According to GAM, PbHg4Se2Te3 in R3m has a unit-cell volume (hexagonal axes, 30 atoms) of 1168 Å³.
At the DFT-r2SCAN level, Er2Co3Si5 in C2/c shows a unit-cell volume of 574.0 Å³ and a number of formula units Z of 4.
According to EAM (force field), MoAl in Pmma has a unit-cell volume (Z = 2) of 70.22 Å³.
At the PET-OMAD-S (machine-learned potential) level, Nb3Mo3AlSn in R3 shows a unit-cell volume (hexagonal axes) of 397.4 Å³, a number of formula units Z of 3 and a volume per atom of 16.56 Å³.
According to optB88-vdW, In2AlN3 in P63mc has a unit-cell volume of 169.4 Å³ and a number of formula units Z of 2.
According to PBE+D3(BJ), SnReS2Se2 in P3m1 has a unit-cell volume of 248.5 Å³ and a number of atoms in the cell of 12.
According to PET-MAD-S 1.6 (machine-learned potential), Li4RaSb2 in R-3m has a unit-cell volume (hexagonal axes) of 544.2 Å³ and a number of atoms in the cell of 21.
At the SevenNet-0+D3(BJ) (machine-learned potential) level, orthorhombic perovskite ScAlO3 shows a unit-cell volume (20 atoms) of 187.0 Å³.
At the DFT-r2SCAN level, Li2BeSnS4 in I-4 shows a unit-cell volume (Z = 2) of 315.5 Å³ and a volume per atom of 19.72 Å³.
According to DFT-PBE, CoPtRhCuAl8 in Cmmm has a unit-cell volume (Z = 2) of 398.2 Å³.
At the DFT-PBEsol level, MgSc2CSb in P4/mmm shows a unit-cell volume of 88.01 Å³, a number of atoms in the cell of 5 and a volume per atom of 17.60 Å³.
According to DFT-r2SCAN, ordered In0.8Ga0.2P0.4Sb0.6 in R3m has a unit-cell volume (hexagonal axes) of 900.4 Å³ and a number of atoms in the cell of 30.
At the DFT-r2SCAN level, Al2PSb in R-3m shows a unit-cell volume (hexagonal axes) of 234.6 Å³ and a number of atoms in the cell of 12.
According to SevenNet-l3i5+D3(BJ) (machine-learned potential), SnZnSe2 in P63mc has a unit-cell volume of 219.8 Å³ and a number of formula units Z of 2.
According to SevenNet-0 (machine-learned potential), CdNdPd in P-62m has a unit-cell volume of 211.9 Å³ and a number of formula units Z of 3.
At the DFT-PBEsol level, Ca3Hf2PbO9 in P-3m1 shows a unit-cell volume of 210.8 Å³ and a number of atoms in the cell of 15.